DFT results

| crystal | space group | theory | result |
|---|---|---|---|
| MgKPO4 | #14 | SG4 | volume of the unit cell 835.5 Å³; number of atoms in the cell 56 |
| sodium hydride (NaH) | #225 | DFT-LDA | cell volume V 103.3 Å³; number of formula units Z 4 |
| titanium molybdenum aluminum carbide (Ti3Mo3Al2C4) | #164 | GGA-PBEsol | unit cell volume (12 atoms) 147.4 Å³ |
| Zn3Mg2Se4Te | #8 | SevenNet-l3i5+D3(BJ) (machine-learned potential) | cell volume (20 atoms) 502.1 Å³ |
| Zr2Ti2Si3Ge | Pm | GGA-PBE | unit-cell volume (8 atoms) 134.0 Å³ |
| V4GePN2 | #187 | r²SCAN-L | cell volume V (8 atoms) 91.04 Å³ |
| sodium lithium antimonide (Na3Li3Sb2) | #187 | BLYP+D3(BJ) | unit cell volume 176.1 Å³; number of formula units Z 1; volume per atom 22.02 Å³ |
| Te2SO9 | #65 | GGA-PBE | cell volume V (24 atoms) 326.6 Å³; volume per atom 13.61 Å³ |